First-principles data

DFT-r2SCAN run on orthorhombic AgScSe2 (P212121) finished: single-crystal elastic constant C44 = 26.3 GPa, single-crystal elastic constant C55 = 30.6 GPa, single-crystal elastic constant C66 = 23.8 GPa
DFT-r2SCAN run on tetragonal Mg2In9Sn (P4/mmm) finished: single-crystal elastic constant C11 = 56.6 GPa, single-crystal elastic constant C12 = 37.6 GPa, single-crystal elastic constant C13 = 41.1 GPa, single-crystal elastic constant C33 = 51.2 GPa, single-crystal elastic constant C44 = 7.2 GPa, single-crystal elastic constant C66 = 12.6 GPa
r2SCAN+rVV10 run on orthorhombic Y3GaTe2 (Immm) finished: single-crystal elastic constant C44 = 30.7 GPa, single-crystal elastic constant C55 = 64.8 GPa, single-crystal elastic constant C66 = 25.6 GPa
r2SCAN+rVV10 run on monoclinic In2Te2Se (Cc) finished: single-crystal elastic constant C46 = -4.7 GPa
DFT-r2SCAN run on Ba2LaMg9 (R-3m) finished: single-crystal elastic constant C11 = 42.4 GPa, single-crystal elastic constant C12 = 21.8 GPa, single-crystal elastic constant C13 = 20.5 GPa, single-crystal elastic constant C33 = 51.7 GPa, single-crystal elastic constant C44 = 15.2 GPa, single-crystal elastic constant C14 = -1.0 GPa
r2SCAN+U run on CoIn2O4 (Fd-3m) finished: single-crystal elastic constant C11 = 218 GPa, single-crystal elastic constant C12 = 127 GPa, single-crystal elastic constant C44 = 73.9 GPa
r2SCAN+rVV10 run on monoclinic NH4H2PO3 (P21/c) finished: single-crystal elastic constant C46 = -3.9 GPa
r2SCAN+U run on monoclinic NiMn4O8 (C2/m) finished: single-crystal elastic constant C44 = 98.1 GPa, single-crystal elastic constant C55 = 27.3 GPa, single-crystal elastic constant C66 = 38.7 GPa, single-crystal elastic constant C15 = 2.5 GPa, single-crystal elastic constant C25 = 2.1 GPa, single-crystal elastic constant C35 = 2.7 GPa